Simulation summary

crystal & space group & functional & remark & result \\
\hline
calcium cadmium oxide (CaCd$_{7}$O$_{8}$) & P3m1, #156 & PBEsol & - & unit-cell volume (16 atoms) 258.9 Å³; volume per atom 16.18 Å³ \\
CsCl-type ruthenium monoaluminide & - & PBE & - & unit-cell volume 27.20 Å³; number of formula units Z 1 \\
zirconium cobalt boride (ZrCo$_{3}$B$_{2}$) & P6/mmm, #191 & r²SCAN+rVV10 & - & unit-cell volume (Z = 1) 60.48 Å³; volume per atom 10.08 Å³ \\
magnesium gadolinium europium phosphide (MgGdEuP$_{2}$) & Cmc2$_{1}$, #36 & PBE+U & - & unit-cell volume (20 atoms) 484.8 Å³ \\
Y-Ag compound YAg$_{2}$ & I4/mmm, #139 & HSEsol & - & unit-cell volume (Z = 2) 124.2 Å³ \\
Lu2CrSbO7 & Imma & r²SCAN+U & - & unit-cell volume (Z = 4) 513.9 Å³; volume per atom 11.68 Å³ \\
NaAlPH & Cmc2$_{1}$, #36 & PET-MAD-S 1.6+D3(BJ) (machine-learned potential) & - & unit-cell volume (16 atoms) 270.1 Å³; volume per atom 16.88 Å³ \\
ordered Si$_{0.5}$Sn$_{0.5}$ & F$\bar{4}$3m, #216 & LDA & - & unit-cell volume (8 atoms) 207.1 Å³; volume per atom 25.88 Å³ \\
CsNiS2 & R-3m & PBEsol & - & unit-cell volume (hexagonal axes, Z = 3) 249.2 Å³ \\
rubidium cesium phosphide (RbCs$_{2}$P) & Fm$\bar{3}$m, #225 & r2SCAN & - & unit-cell volume (16 atoms) 637.8 Å³ \\
CdSeO$_{4}$ (cadmium selenate) & Pmn2$_{1}$, #31 & PBE & - & unit-cell volume 173.9 Å³; number of atoms in the cell 12 \\
B2 ScPt & - & RPBE & - & unit-cell volume (2 atoms) 36.90 Å³ \\
CeLaRu4 & F-43m & PBEsol & - & unit-cell volume (24 atoms) 426.0 Å³ \\
Co-Fe compound CoFe$_{4}$ & Fmmm, #69 & MEAM (force field) & - & unit-cell volume (Z = 4) 232.0 Å³ \\
In3AlP4 & Cm & PBEsol & - & unit-cell volume 384.6 Å³; number of formula units Z 2 \\
Al2O3 & R3m & SevenNet-l3i5 (machine-learned potential) & - & unit-cell volume (hexagonal axes, 15 atoms) 139.5 Å³ \\
Sb$_{2}$SO$_{6}$ & Ccce, #68 & r2SCAN & - & unit-cell volume 450.4 Å³; number of atoms in the cell 36 \\
Ag$_{2}$As$_{2}$S$_{3}$Se$_{3}$ & Cm, #8 & PET-OMat-S (machine-learned potential) & - & unit-cell volume 513.4 Å³; number of formula units Z 2 \\
VBr$_{2}$ (vanadium dibromide) & P$\bar{3}$m1, #164 & HSE06+D3 & - & unit-cell volume 72.69 Å³; number of atoms in the cell 3 \\
Al-Cu compound AlCu & P6/mmm, #191 & AM05 & - & unit-cell volume (Z = 3) 88.85 Å³; volume per atom 14.81 Å³ \\
Na$_{2}$Li$_{2}$Si$_{3}$O$_{8}$ & I$\bar{4}$, #82 & r2SCAN & - & unit-cell volume 345.9 Å³; number of atoms in the cell 30; volume per atom 11.53 Å³ \\
Mg-Pt-Co-Ni compound Mg$_{3}$Pt$_{6}$CoNi$_{2}$ & C2/m, #12 & r2SCAN & - & unit-cell volume (24 atoms) 340.5 Å³ \\
sodium scandium telluride (NaScTe$_{2}$) & R$\bar{3}$m, #166 & PBEsol+U & - & unit-cell volume (hexagonal axes) 337.0 Å³; number of atoms in the cell 12 \\
villiaumite (sodium fluoride) & - & revTPSS & - & unit-cell volume (8 atoms) 101.6 Å³ \\
Y-Pt-In compound YPt$_{2}$In & P6$_{3}$/mmc, #194 & HSE06 & - & unit-cell volume (8 atoms) 161.4 Å³ \\
ZrSn$_{2}$S$_{5}$Se & P3m1, #156 & HSE06+D3(BJ) & - & unit-cell volume (9 atoms) 197.6 Å³; volume per atom 21.95 Å³ \\
magnesium lanthanum bismuth oxide (MgLa$_{2}$BiO$_{6}$) & R$\bar{3}$, #148 & PBEsol & - & unit-cell volume (hexagonal axes) 420.4 Å³; number of formula units Z 3 \\
RbCoF3 & Pm-3m & BEEF-vdW & - & unit-cell volume (5 atoms) 76.00 Å³ \\
Mn-Pt-In compound MnPt$_{6}$In & P4/mmm, #123 & r2SCAN & - & unit-cell volume 124.6 Å³; number of formula units Z 1; volume per atom 15.57 Å³ \\
AgGaSeTe & Cc & PBEsol+D3 & doubtful: this method may have relaxed the cell to another structure than the given one & unit-cell volume (Z = 4) 425.9 Å³; volume per atom 26.62 Å³ \\
barium gallium germanide (Ba$_{3}$GaGe$_{3}$) & Imm2, #44 & r2SCAN & - & unit-cell volume (14 atoms) 431.1 Å³ \\
TeSe3O & P1 & MACE-MPA-0 (machine-learned potential) & - & unit-cell volume 285.6 Å³; number of formula units Z 2; volume per atom 28.56 Å³ \\